DFT results

r²SCAN gives blue gold (AuIn₂) a conventional cell volume of 285.0 Å³ and a number of formula units Z of 4. r²SCAN predicts that CoNi₂B₂ (C2/m) has a conventional cell volume of 166.2 Å³, a number of formula units Z of 4 and a volume per atom of 8.310 Å³. DFT-LDA predicts that LaCeIr₂Ga₆ (Amm2) has a conventional cell volume of 373.7 Å³ and a number of formula units Z of 2. PBE+D3(BJ) gives BiSbSe₃ (R3m) a conventional cell volume (hexagonal axes) of 407.9 Å³ and a number of formula units Z of 3. rVV10 gives BaPd₂PAs (P4mm) a conventional cell volume of 111.0 Å³ and a number of atoms in the cell of 5. GGA-PBEsol predicts that MgBe2As2 (P-3m1) has a conventional cell volume of 78.61 Å³ and a number of atoms in the cell of 5. PET-OMat-S (machine-learned potential) gives NbWV₂O₈ (P2/m) (remark: doubtful: it relaxed to a cell whose proportions differ from the given one's by over 8%) a conventional cell volume (Z = 1) of 138.4 Å³ and a volume per atom of 11.54 Å³. r²SCAN predicts that HoCu₃Cl₆ (R3) has a conventional cell volume (hexagonal axes) of 720.9 Å³, a number of atoms in the cell of 30 and a volume per atom of 24.03 Å³. r2SCAN+rVV10 predicts that K₃YBi₂Te₆ (C2/m) has a conventional cell volume of 863.0 Å³ and a number of formula units Z of 2. r2SCAN+rVV10 predicts that IrSiSe (P21/c) has a conventional cell volume of 206.4 Å³ and a number of atoms in the cell of 12. GGA-PBEsol gives NbCo₄Ag₅ (P4/mmm) a conventional cell volume (10 atoms) of 143.4 Å³. GGA-PBEsol gives ScAu₂ (I4/mmm) a conventional cell volume (Z = 2) of 107.0 Å³. GGA-PBEsol predicts that Cu₂SiSeS₃ (P1) has a conventional cell volume (7 atoms) of 130.4 Å³. r²SCAN gives K₂Pd₂In (P4/nmm) a conventional cell volume of 2003 Å³ and a number of formula units Z of 10. PET-OMAD-S (machine-learned potential) predicts that ordered Si₀.₇₅Sn₀.₂₅ (P-4m2) has a conventional cell volume (4 atoms) of 92.77 Å³. r2SCAN+SOC gives In₂GaAlAs₃P (Cm) a conventional cell volume (16 atoms) of 397.0 Å³. r2SCAN+rVV10 predicts that CsDy₃Se₅ (Pnma) has a conventional cell volume (Z = 4) of 1106 Å³ and a volume per atom of 30.71 Å³. r2SCAN+rVV10 gives LiY₃MgAs₄ (R3m) a conventional cell volume (hexagonal axes, 54 atoms) of 1224 Å³. r2SCAN+rVV10 gives Co₂Ge (Pnma) a conventional cell volume of 134.6 Å³ and a number of formula units Z of 4. r²SCAN gives MnPd₄Au (C2/m) a conventional cell volume (Z = 2) of 184.0 Å³. PBE+D3(BJ) gives zinc-blende AlAs (F-43m) a conventional cell volume of 182.5 Å³ and a number of atoms in the cell of 8. r²SCAN gives ZrTi₃Pd₄Sn₄ (P-43m) a conventional cell volume (12 atoms) of 241.4 Å³ and a volume per atom of 20.12 Å³. r2SCAN+SOC predicts that BaAgCuSe₂ (Cmme) has a conventional cell volume (20 atoms) of 489.1 Å³ and a volume per atom of 24.46 Å³. GGA-PBE gives AlB2-type ScB2 (P6/mmm) a conventional cell volume of 30.21 Å³ and a number of atoms in the cell of 3. r²SCAN predicts that Rh₂WO₆ (P4₂/mnm) has a conventional cell volume of 194.2 Å³ and a number of formula units Z of 2. GGA-PBEsol gives CuPd₅Cd₂ (I4/mmm) a conventional cell volume of 242.6 Å³ and a number of formula units Z of 2. r²SCAN predicts that AcOF (P4/nmm) has a conventional cell volume (6 atoms) of 107.7 Å³. r²SCAN predicts that Fe₂Co₂Al (R-3m) has a conventional cell volume (hexagonal axes, 15 atoms) of 174.1 Å³ and a volume per atom of 11.61 Å³. r2SCAN+rVV10 gives Sn₂Te₃ (Pnma) a conventional cell volume (20 atoms) of 653.6 Å³ and a volume per atom of 32.68 Å³. PET-OMAD-S (machine-learned potential) gives ordered Hf₀.₅Zr₀.₅O₂ (Cmmm) a conventional cell volume of 150.4 Å³, a number of atoms in the cell of 12 and a volume per atom of 12.54 Å³. WC gives B2 LiAg a conventional cell volume of 29.91 Å³, a number of formula units Z of 1 and a volume per atom of 14.96 Å³. PBE+D3(BJ) predicts that Zn₂BiBr (R3m) has a conventional cell volume (hexagonal axes) of 365.4 Å³ and a number of formula units Z of 3.